Calculated properties

1. LiSc5Al2 in P4/mmm: r2SCAN unit cell volume (8 atoms) 169.0 Å³
2. RbCuS4 in C2/c: r2SCAN unit cell volume (Z = 4) 606.5 Å³
3. ZrTe2 in P-3m1: PBE+D3(BJ) unit cell volume (Z = 1) 84.35 Å³
4. CsCu2Br3 in Cmcm: r2SCAN+rVV10 unit cell volume (Z = 4) 669.6 Å³, volume per atom 27.90 Å³